Ni₂PdSc₉ [#71] / BEEF-vdW / unit cell volume 491.9 Å³ / number of atoms in the cell 24
LiTCB [#215] / PET-OMAD-S+D3(BJ) (machine-learned potential) / unit cell volume (Z = 1) 162.0 Å³
Y4Pt3Ga [Pmm2] / r2SCAN / volume of the unit cell 179.8 Å³ / number of formula units Z 1
Co₂FeNi [#12] / PET-OMat-S (machine-learned potential) / unit-cell volume (8 atoms) 88.51 Å³
Al4BP5 [Cm] / SevenNet-0 (machine-learned potential) / unit cell volume 376.0 Å³ / number of atoms in the cell 20
Cr2Co [Fd-3m] / r2SCAN (remark: doubtful: a missing or small moment may come from starting with too little spin, or none) / unit cell volume (Z = 8) 267.0 Å³
B33 NiZr [#63] / PBEsol / volume of the unit cell 129.2 Å³ / number of atoms in the cell 8 / volume per atom 16.15 Å³
IrLi₄PdPt₂ [#187] / r²SCAN+rVV10 / conventional cell volume 106.7 Å³ / number of formula units Z 1
indium selenobromide [#186] / PET-OMAD-S+D3(BJ) (machine-learned potential) / unit-cell volume (Z = 2) 157.2 Å³
C15 Co₂Nb [#227] / SCAN / unit cell volume (24 atoms) 294.1 Å³
lead metastannate [#155] / MACE-MPA-0 (machine-learned potential) / cell volume (hexagonal axes, 30 atoms) 463.3 Å³
AuNi₂Sn₂ [#156] / LDA / cell volume 81.29 Å³ / number of atoms in the cell 5 / volume per atom 16.26 Å³
C₂SbSc₄Sn [#187] / HSE12s / unit cell volume (8 atoms) 144.1 Å³
As₂In₄PSb [#111] / LAK / unit cell volume (8 atoms) 247.4 Å³
AlCl₄In₃O₄ [#42] / HSE06+D3(BJ) / unit cell volume (48 atoms) 859.0 Å³ / volume per atom 17.90 Å³
Hg₅Se₄Te [#119] / r2SCAN / unit cell volume 616.5 Å³ / number of formula units Z 2